a-C0.61H0.39 (1.654 g/cc) | r2SCAN+rVV10 (remark: a learned potential made the glass) | Young's modulus E: 85.341 GPa | average atomic coordination: 3.234 | average bond length: 1.437 Å | formation energy per atom (E_form): 0.126 eV atom⁻¹ | pressure: 2.464 GPa
amorphous C62Si20N10H8 at 2.224 g/cm³ | r2SCAN+rVV10 (remark: a learned potential made the glass) | Young's modulus E: 178.321 GPa | average atomic coordination: 3.308 | average bond length: 1.656 Å | formation energy per atom (E_form): 0.207 eV atom⁻¹ | pressure: -2.175 GPa
amorphous B65N35 at 2.160 g/cm³ | r2SCAN+rVV10 (remark: a learned potential made the glass) | Young's modulus E: 209.745 GPa | average atomic coordination: 3.750 | average bond length: 1.593 Å | formation energy per atom (E_form): -0.529 eV atom⁻¹ | pressure: -0.739 GPa